## GeS<sub>2</sub>Si in Cm
DFT-LDA results
volume of the unit cell: 173.8 Å³
number of formula units Z: 2

## CsIn4I5 in I4/m
DFT-LDA results
volume of the unit cell: 816.5 Å³
number of atoms in the cell: 20
volume per atom: 40.82 Å³

## C<sub>4</sub>Ta<sub>3</sub>Ti in Cmmm
PET-MAD-S 1.6 (machine-learned potential) results
volume of the unit cell: 173.9 Å³
number of formula units Z: 2

## As<sub>2</sub>Ca<sub>3</sub>Fe<sub>2</sub>La<sub>2</sub>N<sub>6</sub>Nb<sub>2</sub>S in I4/mmm
GGA-PBEsol results
volume of the unit cell (Z = 2): 569.5 Å³
volume per atom: 15.82 Å³

## La8FeIn2 in C2/m
r²SCAN results
volume of the unit cell: 694.1 Å³
number of atoms in the cell: 22

## KCaBr2I in Pmma
AM05 results
volume of the unit cell: 385.0 Å³
number of atoms in the cell: 10

## Ag2HgGeTeSe3 in Cm
r²SCAN results
volume of the unit cell (16 atoms): 445.3 Å³

## MoPd5Te in P4/mmm
MACE-MPA-0 (machine-learned potential) results
volume of the unit cell: 120.4 Å³
number of formula units Z: 1

## Ca2Pd3Au in R-3m
r²SCAN results
volume of the unit cell (hexagonal axes): 348.5 Å³
number of atoms in the cell: 18

## CGe<sub>3</sub>Ta<sub>3</sub>W<sub>2</sub> in P6<sub>3</sub>/mcm
r²SCAN results
volume of the unit cell (Z = 2): 262.6 Å³
volume per atom: 14.59 Å³

## As<sub>2</sub>Au<sub>3</sub>La in C2/m
PET-OMAD-S (machine-learned potential) results
volume of the unit cell (Z = 4): 502.5 Å³

## HT-lithium cobalt dioxide
r²SCAN results
volume of the unit cell (hexagonal axes): 95.28 Å³
number of formula units Z: 3
volume per atom: 7.940 Å³

## CuPt<sub>4</sub>Ta<sub>3</sub> in Pmmm
r²SCAN results
volume of the unit cell: 124.5 Å³
number of atoms in the cell: 8

## AuMnSb in F-43m
GGA-PBE results
remark: not the ground state
volume of the unit cell: 268.0 Å³
number of formula units Z: 4

## F<sub>7</sub>YZr in P2<sub>1</sub>/m
r²SCAN results
volume of the unit cell: 280.1 Å³
number of atoms in the cell: 18

## Ca<sub>2</sub>LaS<sub>4</sub>Sr in P2/m
r²SCAN results
volume of the unit cell: 197.5 Å³
number of atoms in the cell: 8